Calculated properties

1. tetragonal CaCo4Sn2Ge4 (I-42m): DFT-r2SCAN absorption cross section per unit volume of a small sphere in water from 400 to 700 nm 9.7 μm²/μm³, absorption cross section per unit volume of a small sphere in water from 700 to 1350 nm 2.4 μm²/μm³
2. orthorhombic terbium sesquitelluride (Fddd): DFT-HSE06 (remark: 4f levels left out) calculated bandgap 1.1 eV
3. orthorhombic Ta6NiRh5 (Immm): DFT-r2SCAN average Bader charge of Ta 1.03 e, average Bader charge of Ni -0.66 e, average Bader charge of Rh -1.10 e
4. orthorhombic TiMo2Ge6 (C222), Al_Ge (next to 5 Ge, 2 Mo and 3 Ti), 1 in 24: DFT-r2SCAN density of states within about 0.4 eV of the Fermi energy 0.371 states/eV per atom
5. orthorhombic CoPt6Fe5 (Cmmm), at 5 GPa: DFT-PBEsol a 3.767 angstrom, b-axis length 11.31 angstrom, cell parameter along the c axis 7.366 angstrom, calculated density 15.97 g/cc, mean nearest-neighbour (NN) spacing 2.621 angstrom, shortest bond length from Co to its first coordination sphere 2.623 angstrom
6. ErGa3 deposited on β-Ga2O3(001): r2SCAN with HSE06 band edges (remark: this method failed its lab check; 4f levels left out) Schottky barrier height for electrons -0.04 eV, Schottky barrier height for holes 4.22 eV
7. trigonal TaCo3Ga2 (P-3m1): DFT-PBEsol resistivity at 300 K with current parallel to a 68 micro-ohm cm, c-axis resistivity at 300 K 44 micro-ohm cm
8. tetragonal NaMnInF6 (P42nm): r2SCAN+U conduction-band effective mass 0.58 m0
9. monoclinic NbTiSn2Se8 (C2/m): DFT-PBEsol volume 25 Å3/atom
10. rhombohedral chromium germanium tritelluride (R-3): r2SCAN+rVV10 energy above the ground-state hull 0.0 meV/atom, E_coh 3.37 eV/atom, calculated density 5.95 g/cc, spin-orbit-corrected formation energy per atom -0.295 eV/atom [lab value: density 6.091 g/cm³ (trigonal, 293 K, calculated from X-ray cell)]
11. monoclinic Li2Tl2STe2Se (C2): MACE-MPA-0+D3(BJ) (machine-learned potential) S-wave velocity of the polycrystalline material 1.311 km/s, elastic Debye temperature θD 144.1 K
12. triclinic RbPuSiS4 (P-1): r2SCAN+rVV10 Pu spin moment magnitude (with SOC) 4.59 μ_B, total spin moment (SOC included) 4.85 μB per formula unit
13. cubic MoSi (P213): DFT-HSE06 calculated bandgap 0.0 eV
14. triclinic C10H10Cl2ZnN6O2 (P-1): rVV10 (remark: without LO-TO splitting) ω_max(Γ) 3446 cm⁻¹
15. orthorhombic NiCu3 (Imm2): DFT-r2SCAN reflectivity at 450 nm 60 %, reflectivity at 550 nm 64 %, reflectivity at 633 nm 66 %, reflectivity at 650 nm 67 %
16. monoclinic TaV2N (C2/m): DFT-r2SCAN elastic stiffness constant C46 5.8 GPa
17. Sc3SeS2 (Immm): AM05 formation energy per atom -1.8 eV/atom
18. In2Al3NP4 (R3m): evGW0@r2SCAN calculated bandgap 0.6 eV
19. orthorhombic CuNiMnSe4 (Imma): DFT-HSE06 calculated bandgap 0.0 eV
20. R-3m Ba3Nb2O8(01-12) on P-3m1 Pr2O2S(01-11): r2SCAN+rVV10 with HSE06 band edges (remark: 4f levels left out) valence-band offset (Ba3Nb2O8 minus Pr2O2S) -1.98 eV, conduction-band offset (Ba3Nb2O8 minus Pr2O2S) 0.33 eV
21. monoclinic SnSiSe3 (P21/c), V_Sn, in the growth that favours it most: r2SCAN+rVV10 with HSE06 band edges (remark: further charges may be stable) defect formation energy at mid-gap 0.22 eV
22. K3Pr2AcO6 (C2/m): DFT-HSE06 (remark: 4f levels left out) calculated bandgap 5.0 eV
23. Cs4PuF7 (C2/m): DFT-r2SCAN total magnetic moment per atom 0.4 Bohr magnetons per atom
24. BaIrP (P213), dilute N solute on P's site: DFT-r2SCAN heat of solution ΔH_sol at the solubility limit 2.04 eV, volume change -16.0 Å³ per solute atom